Within r2SCAN+rVV10, NaCuIn2Te4 (I-42m) is found to have a formation energy per atom of -0.5 eV/atom.
Sc<sub>2</sub>Ir<sub>5</sub>B<sub>4</sub> (Fmmm, no. 69) was studied in r2SCAN meta-GGA, where its formation energy per atom equals -0.7 eV/atom.
Within r2SCAN+rVV10, V3Te2Se (Pbcm) is found to have a formation energy per atom of -0.8 eV/atom.
KCu<sub>2</sub>TcBr<sub>8</sub> (P-1, no. 2) was studied in r2SCAN+rVV10, where its formation energy per atom equals -0.7 eV/atom.
Within r2SCAN meta-GGA, YZr<sub>4</sub>C<sub>4</sub>O (I4/m, no. 87) is found to have a formation energy per atom of -1.4 eV/atom.
Within r2SCAN+rVV10, Cs3RbTe3S3 (P1) is found to have a formation energy per atom of -1.0 eV/atom.
Sc<sub>6</sub>AgPb (P-6m2, no. 187) was studied in r2SCAN meta-GGA, where its formation energy per atom equals -0.2 eV/atom.
Y4BiN3 (P63/mmc) was studied in r2SCAN meta-GGA, where its formation energy per atom equals -1.6 eV/atom.
Within DFT-LDA, Ba<sub>2</sub>CaSnTe<sub>4</sub> (P2/m, no. 10) is found to have a formation energy per atom of -1.3 eV/atom.
Hf4TaN4 (I4/m) was studied in r2SCAN meta-GGA, where its formation energy per atom equals -1.6 eV/atom.
ZrRhAu2 (I4/mmm) was studied in r2SCAN meta-GGA, where its formation energy per atom equals -0.6 eV/atom.
Within r2SCAN meta-GGA, InSi<sub>3</sub>N<sub>5</sub> (P2<sub>1</sub>, no. 4) is found to have a formation energy per atom of -0.9 eV/atom.